First-principles data

crystal; space group; system; theory; remark; result
KNa8V3O3S9; P21, monoclinic; temperature: 300; DFT-r2SCAN; -; "share of the heat-carrying phonons' scattering that is by four-phonon collisions at 300 K by the Boltzmann equation in r2SCAN 18.0 %; free path beyond which half of the heat is carried at 300 K by the Boltzmann equation in r2SCAN 12.2 nm"
amorphous Ga0.8Si0.2O1.6/GaN; -; -; r2SCAN with hybrid band edges; "a learned potential made the glass; this method failed a lab check: barrier for electrons"; electron barrier 1.069 eV
AuInTe2; Pccm, orthorhombic; -; r2SCAN+rVV10; -; "energy above hull 24 meV/atom; cohesive energy 3.13 eV/atom; density 7.30 g/cm³; formation energy with spin-orbit coupling -0.239 eV/atom"
junction between YGa0.75Lu0.25O3 and PbTiO3, (001) orientation, at the in-plane lattice constant of YGa0.75Lu0.25O3; -; -; a dielectric-dependent hybrid + SOC; this method failed a lab check: barrier for electrons; electron barrier from the first layer into the second -2.623 eV
SmZrF7; P21/c; -; DFT-r2SCAN; -; isochoric specific heat at 298 K 0.513 J/(g K)
AgTaSi2O7; P4bm, tetragonal; -; DFT-HSE06; -; "calculated least direct gap 4.86 eV; calculated band gap with spin-orbit coupling 4.81 eV"
AgMg (110)/La2O3 (0001) (A-type sesquioxide structure); -; -; r2SCAN+rVV10; -; spacing 2.19 Å
P-4m2 InGaAs2(100) [zincblende (110)] on F-43m TiCoSb(110); -; -; r2SCAN+rVV10; -; "work of separation 2.37 J/m²; shortest distance across 2.32 Å; interface dipole 0.19 eV"